Y4RuAu3 in No. 123; DFT-r2SCAN; energy above hull: 30 meV/atom; cohesive energy: 4.91 eV/atom; states at Fermi level: 0.59 per eV per atom; unenhanced Sommerfeld coefficient: 11.12 mJ/(mol K²); density: 9.83 g/cm³; formation energy with spin-orbit coupling: -0.806 eV/atom
Hf2Co2Ir2GaAl in No. 115; DFT-r2SCAN; energy above hull: 0.0 meV/atom; cohesive energy: 6.14 eV/atom; states at Fermi level: 0.27 per eV per atom; unenhanced Sommerfeld coefficient: 5.20 mJ/(mol K²); density: 13.37 g/cm³; formation energy with spin-orbit coupling: -0.783 eV/atom
LuBiO4 in No. 15; DFT-r2SCAN; vibrational entropy (50 K): 12.0 J/(mol K); vibrational entropy (100 K): 39.0 J/(mol K); vibrational entropy (200 K): 91.2 J/(mol K); vibrational entropy (298 K): 135.0 J/(mol K); vibrational entropy (600 K): 226.8 J/(mol K); vibrational entropy (1000 K): 300.0 J/(mol K)
Ti2Sn in No. 62; DFT-r2SCAN; energy above hull: 0.0 meV/atom; cohesive energy: 4.59 eV/atom; states at Fermi level: 0.55 per eV per atom; unenhanced Sommerfeld coefficient: 3.87 mJ/(mol K²); density: 6.43 g/cm³; formation energy with spin-orbit coupling: -0.384 eV/atom
Mg8Pt4B in No. 227; DFT-r2SCAN; specific heat at 300 K: 0.306 J/(g K); electrons part of heat capacity: 3 J/(mol K)
Co0.64Ta0.2Hf0.16 metallic glass; DFT-r2SCAN (remark: a learned potential made the glass); vibrational entropy at 300 K: 4.17 k_B per atom; zero-point energy: 30.3 meV/atom
Ba3PaTi2O9 in No. 164; DFT-r2SCAN; energy above hull: 0.0 meV/atom; cohesive energy: 6.62 eV/atom; states at Fermi level: 0.24 per eV per atom; unenhanced Sommerfeld coefficient: 8.2 mJ/(mol K²); density: 6.88 g/cm³; formation energy with spin-orbit coupling: -3.466 eV/atom
Li3CrO4 (lithium chromate(V)) in No. 19; r²SCAN+U; vibrational entropy (50 K): 5.6 J/(mol K); vibrational entropy (100 K): 24.8 J/(mol K); vibrational entropy (200 K): 77.6 J/(mol K); vibrational entropy (298 K): 128.0 J/(mol K); vibrational entropy (600 K): 243.2 J/(mol K); vibrational entropy (1000 K): 339.2 J/(mol K)
MgHgSi2P4 in No. 82; DFT-r2SCAN; vibrational entropy (50 K): 24.8 J/(mol K); vibrational entropy (100 K): 64.0 J/(mol K); vibrational entropy (200 K): 140.8 J/(mol K); vibrational entropy (298 K): 202.4 J/(mol K); vibrational entropy (600 K): 329.6 J/(mol K); vibrational entropy (1000 K): 428.8 J/(mol K)
CsMgF3 in Pm-3m; r²SCAN, harmonic; ratio of the lowest phonon gap's upper edge to its lower (1 if there is no gap) by r2SCAN: 1.32; zero-point energy by r2SCAN: 42.0 meV per atom; vibrational entropy at 298 K by r2SCAN: 133.5 J/(mol K); frequency of the octahedra's tilt by r2SCAN (negative if imaginary): 194 cm⁻¹
Sr4Sb2N in I4/mmm; r²SCAN+rVV10; energy above hull: 60 meV/atom; cohesive energy: 3.72 eV/atom; states at Fermi level: 0.50 per eV per atom; unenhanced Sommerfeld coefficient: 8.26 mJ/(mol K²); density: 4.67 g/cm³; formation energy with spin-orbit coupling: -1.127 eV/atom
Ti3Co2Ga in No. 123; DFT-r2SCAN; energy above hull: 39 meV/atom; cohesive energy: 4.81 eV/atom; states at Fermi level: 0.57 per eV per atom; unenhanced Sommerfeld coefficient: 8.10 mJ/(mol K²); density: 6.49 g/cm³
GaSnO(BO3) in No. 62; DFT-r2SCAN; isochoric heat capacity (50 K): 18.9 J/(mol K); isochoric heat capacity (100 K): 49.0 J/(mol K); isochoric heat capacity (200 K): 92.4 J/(mol K); isochoric heat capacity (298 K): 118.3 J/(mol K); isochoric heat capacity (600 K): 152.6 J/(mol K); isochoric heat capacity (1000 K): 165.2 J/(mol K)
SrY2CrN4 in Cmcm; DFT-r2SCAN; energy above hull: 102 meV/atom; cohesive energy: 5.48 eV/atom; states at Fermi level: 0.19 per eV per atom; unenhanced Sommerfeld coefficient: 3.60 mJ/(mol K²); density: 5.25 g/cm³
Cu3PS4 (copper(I) tetrathiophosphate) in No. 215; DFT-r2SCAN; energy above hull: 40 meV/atom; cohesive energy: 3.69 eV/atom; states at Fermi level: 0.019 per eV per atom; unenhanced Sommerfeld coefficient: 0.40 mJ/(mol K²); density: 4.23 g/cm³
Y4CoAl in No. 216; DFT-r2SCAN; energy above hull: 16 meV/atom; cohesive energy: 4.34 eV/atom; states at Fermi level: 0.58 per eV per atom; unenhanced Sommerfeld coefficient: 8.16 mJ/(mol K²); density: 4.91 g/cm³
Sr2SnS3F2 in No. 62; DFT-r2SCAN; isochoric heat capacity (50 K): 50.4 J/(mol K); isochoric heat capacity (100 K): 113.6 J/(mol K); isochoric heat capacity (200 K): 166.4 J/(mol K); isochoric heat capacity (298 K): 183.2 J/(mol K); isochoric heat capacity (600 K): 195.2 J/(mol K); isochoric heat capacity (1000 K): 197.6 J/(mol K)
Sr2Pt4Al3Sn in No. 115; DFT-r2SCAN; energy above hull: 41 meV/atom; cohesive energy: 5.04 eV/atom; states at Fermi level: 0.45 per eV per atom; unenhanced Sommerfeld coefficient: 10.6 mJ/(mol K²); density: 9.35 g/cm³; formation energy with spin-orbit coupling: -0.976 eV/atom
SrSnSb2 in No. 140; r²SCAN+rVV10; energy above hull: 20 meV/atom; cohesive energy: 3.36 eV/atom; states at Fermi level: 0.14 per eV per atom; unenhanced Sommerfeld coefficient: 1.36 mJ/(mol K²); density: 6.02 g/cm³; formation energy with spin-orbit coupling: -0.607 eV/atom
Ta5Cr4Rh in P4/mmm; DFT-r2SCAN; energy above hull: 87 meV/atom; cohesive energy: 5.98 eV/atom; states at Fermi level: 0.58 per eV per atom; unenhanced Sommerfeld coefficient: 13.7 mJ/(mol K²); density: 13.48 g/cm³; formation energy with spin-orbit coupling: -0.072 eV/atom
Sr3Pt4Zn4 in No. 71; DFT-r2SCAN; energy above hull: 12 meV/atom; cohesive energy: 3.85 eV/atom; states at Fermi level: 0.37 per eV per atom; unenhanced Sommerfeld coefficient: 9.6 mJ/(mol K²); density: 9.03 g/cm³; formation energy with spin-orbit coupling: -0.723 eV/atom
CoGe2 in Cmce; DFT-r2SCAN; energy above hull: 60 meV/atom; cohesive energy: 4.17 eV/atom; states at Fermi level: 0.33 per eV per atom; unenhanced Sommerfeld coefficient: 2.37 mJ/(mol K²); density: 8.00 g/cm³; vs observed: CoGe2 (face-centered orthorhombic): density 7.5 g/cm³
Cs3BAs2 in No. 15; r²SCAN+rVV10; vibrational entropy (50 K): 78.0 J/(mol K); vibrational entropy (100 K): 150.0 J/(mol K); vibrational entropy (200 K): 235.8 J/(mol K); vibrational entropy (298 K): 289.2 J/(mol K); vibrational entropy (600 K): 388.2 J/(mol K); vibrational entropy (1000 K): 463.2 J/(mol K)
C8H8Br2 in P21/c; r²SCAN+rVV10; isochoric heat capacity (50 K): 49 J/(mol K); isochoric heat capacity (100 K): 88 J/(mol K); isochoric heat capacity (200 K): 139 J/(mol K); isochoric heat capacity (298 K): 180 J/(mol K); isochoric heat capacity (600 K): 281 J/(mol K); isochoric heat capacity (1000 K): 351 J/(mol K)
Ti5TaAl2 in Pbam; DFT-r2SCAN; energy above hull: 39 meV/atom; cohesive energy: 5.07 eV/atom; states at Fermi level: 0.76 per eV per atom; unenhanced Sommerfeld coefficient: 14.24 mJ/(mol K²); density: 5.91 g/cm³; formation energy with spin-orbit coupling: -0.249 eV/atom
Pd3ScS4 in No. 223; DFT-r2SCAN; energy above hull: 113 meV/atom; cohesive energy: 4.39 eV/atom; states at Fermi level: 0.49 per eV per atom; unenhanced Sommerfeld coefficient: 9.12 mJ/(mol K²); density: 5.71 g/cm³
Mg4RhIrIn2 in No. 187; DFT-r2SCAN; energy above hull: 13 meV/atom; cohesive energy: 3.42 eV/atom; states at Fermi level: 0.51 per eV per atom; unenhanced Sommerfeld coefficient: 9.60 mJ/(mol K²); density: 6.72 g/cm³; formation energy with spin-orbit coupling: -0.386 eV/atom
LiCa3PtO6 in No. 167; DFT-r2SCAN; energy above hull: 0.0 meV/atom; cohesive energy: 5.08 eV/atom; states at Fermi level: 0.38 per eV per atom; unenhanced Sommerfeld coefficient: 9.8 mJ/(mol K²); density: 5.27 g/cm³; formation energy with spin-orbit coupling: -2.315 eV/atom
LaSc4Se6 in Cmcm; DFT-r2SCAN; energy above hull: 18 meV/atom; cohesive energy: 5.19 eV/atom; states at Fermi level: 0.41 per eV per atom; unenhanced Sommerfeld coefficient: 10.6 mJ/(mol K²); density: 5.27 g/cm³
HfRuFeGa in F-43m; PBEsol+DMFT; electronic heat capacity coefficient γ: 22.916 mJ/(mol K²)
Y2FeNi3Ge4 in No. 115; DFT-r2SCAN; energy above hull: 20 meV/atom; cohesive energy: 4.88 eV/atom; states at Fermi level: 0.40 per eV per atom; unenhanced Sommerfeld coefficient: 9.5 mJ/(mol K²); density: 7.27 g/cm³
V3Fe4 in I4/mmm, -1% biaxial strain in the (001) plane; PBEsol+DMFT; electronic heat capacity coefficient γ: 89.32 mJ/(mol K²)